[r2SCAN+rVV10] PdMgCsCl6 [C2, #5]: distance to the convex hull = 77 meV/atom, cohesive energy of the solid = 3.21 eV/atom, density = 2.93 g/cm3
[r²SCAN] IrCa2Li3O6 [C2/m, #12]: distance to the convex hull = 49 meV/atom, cohesive energy of the solid = 4.88 eV/atom, density = 4.80 g/cm3, heat of formation with spin-orbit effects included = -2.141 eV/atom
[r2SCAN+rVV10] ScY2Rb3Te6 [C2/m, #12]: distance to the convex hull = 5 meV/atom, cohesive energy of the solid = 4.13 eV/atom, density = 4.82 g/cm3, heat of formation with spin-orbit effects included = -1.585 eV/atom
[r²SCAN] ZnYLiP2 [P3m1, #156]: distance to the convex hull = 31 meV/atom, cohesive energy of the solid = 3.90 eV/atom, density = 4.01 g/cm3
[r2SCAN+rVV10] C21H14N2O [P21]: distance to the convex hull = 165 meV/atom, cohesive energy of the solid = 5.50 eV/atom, density = 1.39 g/cm3
[r²SCAN] CuSnF6 [C2/c]: distance to the convex hull = 7 meV/atom, cohesive energy of the solid = 3.92 eV/atom, density = 4.81 g/cm3, heat of formation with spin-orbit effects included = -2.366 eV/atom
[r2SCAN+rVV10] CdI [P-3m1, #164]: distance to the convex hull = 57 meV/atom, cohesive energy of the solid = 1.87 eV/atom, density = 5.36 g/cm3, heat of formation with spin-orbit effects included = -0.463 eV/atom
[r2SCAN+rVV10] Ca(H2PO4)2·H2O [P-1, #2]: distance to the convex hull = 0.0 meV/atom, cohesive energy of the solid = 4.66 eV/atom, density = 2.29 g/cm3; vs measured: density = 2.22 g/cm³ (288 to 298 K)